First-principles data

[DFT-PBEsol] Fe3B4 (#71): volume of the conventional unit cell (14 atoms) = 105.0 Å³
[DFT-r2SCAN] ordered Sn0.2Si0.8C (#156): cell volume = 114.2 Å³, number of atoms in the cell = 10
[DFT-PBEsol] wurtzite MgTe: cell volume (Z = 2) = 133.3 Å³
[DFT-r2SCAN] Li3AsSe4 (I-42m): cell volume (16 atoms) = 382.6 Å³, volume per atom = 23.91 Å³
[DFT-r2SCAN] InAuRa2O4 (#123): unit cell volume (Z = 1) = 152.6 Å³
[DFT-PBEsol] rock-salt CsH (#225): volume of the conventional unit cell (8 atoms) = 245.5 Å³
[PET-OMat-S (machine-learned potential)] TaInO4 (#65): cell volume = 153.7 Å³, number of atoms in the cell = 12
[DFT-PBEsol] Zn2Mg2SrBaN4 (#38): cell volume V = 343.0 Å³, number of formula units Z = 2, volume per atom = 17.15 Å³
[DFT-PBEsol] Bi3Cd4Cs (#123) (remark: doubtful: it relaxed to a cell whose proportions differ from the given one's by over 8%): cell volume V = 259.1 Å³, number of formula units Z = 1, volume per atom = 32.39 Å³
[CHGNet 0.3.0 (machine-learned potential)] Nb2HfSr3O9 (#123): conventional cell volume (15 atoms) = 208.5 Å³
[PBE0] AlBr3 (#14) (remark: it relaxed far from the starting structure): cell volume = 740.2 Å³, number of atoms in the cell = 16
[DFT-r2SCAN] Ti2RhPtAl2 (P-6m2): unit cell volume = 89.94 Å³, number of atoms in the cell = 6, volume per atom = 14.99 Å³
[DFT-r2SCAN] CePdAl (P-62m): unit-cell volume = 189.7 Å³, number of formula units Z = 3, volume per atom = 21.08 Å³
[MACE-MPA-0 (machine-learned potential)] NbVCN (#129) (remark: doubtful: it relaxed to a cell whose proportions differ from the given one's by over 8%): unit cell volume (8 atoms) = 83.82 Å³
[r2SCAN+U] CoLi4F7 (#44): cell volume = 279.8 Å³, number of atoms in the cell = 24, volume per atom = 11.66 Å³
[DFT-r2SCAN] InPt6Hf (#123): cell volume = 129.0 Å³, number of formula units Z = 1
[MACE-MPA-0 (machine-learned potential)] Ag3CuTh4As4O4 (#121): cell volume V (Z = 2) = 569.7 Å³
[SevenNet-l3i5 (machine-learned potential)] Sc4O3S3 (P2/m): unit-cell volume = 157.6 Å³, number of atoms in the cell = 10, volume per atom = 15.76 Å³
[DFT-PBE] cubic BaTiO3 (Pm-3m): volume of the conventional unit cell (Z = 1) = 65.42 Å³
[PBE+D3] As (Pm-3m): unit cell volume (1 atom) = 20.17 Å³
[r2SCAN+U] VLuO3 perovskite: unit cell volume = 219.0 Å³, number of formula units Z = 4, volume per atom = 10.95 Å³
[PET-MAD-S 1.6 (machine-learned potential)] ZnZr2C (#194): volume of the unit cell = 135.0 Å³, number of formula units Z = 2
[r2SCAN+rVV10] PuPbTlBr6 (#163): volume of the unit cell (Z = 2) = 680.8 Å³
[rigid-ion Morse (force field)] Ti2CaBaO6 (#123): unit cell volume = 121.1 Å³, number of formula units Z = 1, volume per atom = 12.11 Å³